We ran derived from the RPA on formation and cohesion (on r²SCAN's orbitals) on RuTa3S8 (Imm2) and found that its RPA formation energy per S atom is -1.47 eV.